{"compound": "Sr4Cl7F", "space_group": "P-43m", "method": "DFT-PBEsol", "volume of the unit cell [Å³]": 315.1, "number of atoms in the cell": 12, "volume per atom [Å³]": 26.26}
{"compound": "Mo3ReC2", "space_group": "P-6m2", "method": "DFT-r2SCAN", "volume of the unit cell (6 atoms) [Å³]": 72.18}